Calculations on IrCu (space group P4/nmm) with LDA yield a conventional cell volume (Z = 2) of 49.88 Å³. With r²SCAN, we obtain for Tl$_6$SiGeF$_{14}$ (space group Cmmm) a cell volume V of 736.5 Å³ and a number of formula units Z of 2. Calculations on Co$_6$ZnCd$_2$Si$_3$ (space group Cmmm) with r²SCAN+rVV10 yield a cell volume V of 282.0 Å³, a number of atoms in the cell of 24 and a volume per atom of 11.75 Å³. Calculations on Fe$_3$Sb (space group Pm$\bar{3}$n) with r²SCAN yield a volume of the conventional unit cell of 111.7 Å³ and a number of atoms in the cell of 8. Calculations on Zr2TiO6 (space group P42/mnm) with PBEsol yield a unit cell volume (Z = 2) of 213.8 Å³. With non-SCC DFTB (tight binding), we obtain for SiC (space group P$\bar{6}$m2) a conventional cell volume (Z = 1) of 23.26 Å³ and a volume per atom of 11.63 Å³. Calculations on SrAl$_2$HfO$_6$ (space group P$\bar{3}$m1) with PBE yield a unit cell volume (10 atoms) of 122.7 Å³. Calculations on Ba$_2$HfS$_4$ (space group Pbam) with PET-OMAD-S (machine-learned potential) yield a volume of the unit cell (Z = 2) of 373.5 Å³. With PET-MAD-S 1.6 (machine-learned potential), we obtain for CaCu2GeSe4 (space group I-42m) a unit cell volume (Z = 2) of 383.2 Å³. Calculations on Co$_2$ZrSi$_2$ (space group I4/mmm) with PBEsol yield a cell volume V of 131.5 Å³ and a number of atoms in the cell of 10. Calculations on Cr$_2$VO$_6$ (space group Cm) with r²SCAN+U yield a cell volume of 349.2 Å³ and a number of atoms in the cell of 36. With LDA, we obtain for hexagonal BN a volume of the conventional unit cell (Z = 2) of 34.81 Å³.